Computed values

Compound; Space group; System; Functional; Remark; Result
Pd3Pb4; R-3m, No. 166; in the Pd3Sn4 lattice; SCAN; -; DOS within ~0.2 eV of E_F 0.368 states/eV per atom
YbBe13; Fm-3c, No. 226; -; r2SCAN; -; density of states at the Fermi energy including spin-orbit interaction 0.32 per eV per atom
PdPt2AgB; P4/mmm, No. 123; -; r2SCAN; metallic, and in good metals electrons carry most of the heat; "Pugh's ductility index (B/G) 3.66; longitudinal sound velocity 4.27 km s⁻¹; transverse acoustic velocity 1.91 km s⁻¹; v_m 2.16 km s⁻¹; Debye temperature (Θ_D) 263 K; κ_ph,min 0.75 W/m·K"
Fm-3m HfO2(111) on Fm-3m CsH(100); -; -; r2SCAN+rVV10 with HSE06 band edges; -; "hole barrier from the film into the substrate -2.78 eV; electron barrier from the substrate into the film -0.565 eV"